crystal; symmetry; functional; result
monoclinic Bi2FeGaO6; Cm; r2SCAN+U; "conduction-band effective mass along b 0.40 mₑ; effective electron mass along c* 0.42 mₑ; effective electron mass in the a direction 0.46 mₑ"
monoclinic GaNbO12P2S; Cc; r²SCAN; "me* along c 2.7 mₑ; conduction-band effective mass along b 3.7 mₑ; me* (⊥ bc) 46 mₑ"
monoclinic BiGaO6Sr3; P21/c; r²SCAN; "electron effective mass at 2° from the a axis 0.35 mₑ; electron mass 2° off the ab-plane normal 6.2 mₑ"
monoclinic Be2F7Na2; C2/m; r²SCAN; electron effective mass at 2° from the a axis 2.2 mₑ
tetragonal In2SeTe2; I41md; r2SCAN+rVV10; "conduction-band effective mass parallel to the ab plane 0.30 mₑ; me* along c 0.36 mₑ"
trigonal O14Pb3TeV2Zn3; P321; r²SCAN; "conduction-band effective mass parallel to the ab plane 0.74 mₑ; me* along c 0.58 mₑ"
orthorhombic Cl5CsPu2; Immm; r2SCAN+rVV10; "effective electron mass in the a direction 0.40 mₑ; me* along c 1.4 mₑ; conduction-band effective mass along b 1.7 mₑ"
trigonal BiInSr; P3m1; r2SCAN+rVV10; "conduction-band effective mass parallel to the ab plane 0.23 mₑ; me* along c 0.35 mₑ"
tetragonal BiCa2NSr; P4/mmm; r2SCAN+rVV10; "conduction-band effective mass parallel to the ab plane 0.65 mₑ; me* along c 0.078 mₑ"
rhombohedral AgO6TaW; R3; r²SCAN; "conduction-band effective mass parallel to the ab plane 0.99 mₑ; me* along c 0.76 mₑ"
monoclinic Br4CsRbZn; P21/m; r2SCAN+rVV10; "conduction-band effective mass along b 0.36 mₑ; effective electron mass at 17° to the c direction 0.37 mₑ; mn* at 17° to the bc-plane normal 0.43 mₑ"
tetragonal AtCl4K; I4/mcm; r2SCAN+rVV10; "conduction-band effective mass parallel to the ab plane 1.7 mₑ; me* along c 0.77 mₑ"
triclinic CdO12Pu3Rb2; P1; r²SCAN; "me* at 14° from [1−10] 2.1 mₑ; me* at 15° from [10−1] 9.1 mₑ"
BaUO3; Imma; r2SCAN+U; "conduction-band effective mass along b 2.7 mₑ; me* along c 2.9 mₑ; effective electron mass in the a direction 3.9 mₑ"
rhombohedral AsAuSr2; R-3m; r2SCAN+rVV10; "conduction-band effective mass parallel to the ab plane 0.31 mₑ; me* along c 0.19 mₑ"
tetragonal CaK2Sb2Yb; P-4m2; r2SCAN+rVV10; "conduction-band effective mass parallel to the ab plane 0.77 mₑ; me* along c 0.55 mₑ"
Mn2F7; C2/m; r2SCAN+U; "electron mass 2° off the ab-plane normal 25 mₑ; effective mass of electrons in the plane perpendicular to that direction 1.5 mₑ"
rhombohedral CuF6Tl3; R-3m; r²SCAN; conduction-band effective mass parallel to the ab plane 5.8 mₑ
monoclinic Ca2MoO6Zr; P21/c; r2SCAN+U; "electron mass 2° off the ab-plane normal 1.2 mₑ; conduction-band effective mass along b 1.8 mₑ; electron effective mass at 2° from the a axis 1.9 mₑ"
Y2GeRuO8; C2; r²SCAN; "effective electron mass in the a direction 1.4 mₑ; conduction-band effective mass along b 14 mₑ; effective electron mass along c* 47 mₑ"
monoclinic CoLi2O3; C2/m; r2SCAN+U; "conduction-band effective mass along b 4.4 mₑ; me* at 12° from [101] 9.7 mₑ; me* at 11° from [10−1] 16 mₑ"
MgZnBr4; C2/m; r2SCAN+rVV10; "conduction-band effective mass along b 0.30 mₑ; effective electron mass at 16° to the c direction 0.36 mₑ; mn* at 16° to the bc-plane normal 0.62 mₑ"
monoclinic Cs3Np2ScSe6; C2/m; r2SCAN+rVV10; "conduction-band effective mass along b 0.35 mₑ; electron effective mass at 3° from the a axis 0.36 mₑ; electron mass 3° off the ab-plane normal 0.71 mₑ"
rhombohedral O24P6Sb2Ti3; R3; r²SCAN; me* along c 41 mₑ